Simulation summary

## Ruddlesden-Popper HfSr<sub>2</sub>O<sub>4</sub> (space group I4/mmm), Hf self-interstitial (Hf<sub>i</sub>), defect formation energy minimized over growth conditions
r2SCAN with HSE06 band edges results
remark: further charges may be stable; The perfect crystal gains by a distortion that a defect or a carrier set off in another calculation, so it is probably unstable at 0 K, and these numbers are for the undistorted form
defect formation energy ΔH<sub>D</sub>,q (q = +4, E<sub>F</sub> = E<sub>V</sub>): -11.33 eV
defect formation energy ΔH<sub>D</sub>,q (q = +3, E<sub>F</sub> = E<sub>V</sub>): -7.38 eV
defect formation energy ΔH<sub>D</sub>,q (q = +2, E<sub>F</sub> = E<sub>V</sub>): -3.52 eV

## TiCa<sub>2</sub>O<sub>4</sub> (space group Pnma), vacant Ca site (Va<sub>Ca</sub>), Wyck. 4a, frac. coords. 0 0 0, most defect-favoring growth limit
r2SCAN with HSE06 band edges results
remark: further charges may be stable
defect formation energy ΔH<sub>D</sub>,q (q = +2, E<sub>F</sub> = E<sub>V</sub>): 3.59 eV
defect formation energy ΔH<sub>D</sub>,q (q = -1, E<sub>F</sub> = E<sub>V</sub>): 5.74 eV
defect formation energy ΔH<sub>D</sub>,q (q = -2, E<sub>F</sub> = E<sub>V</sub>): 7.82 eV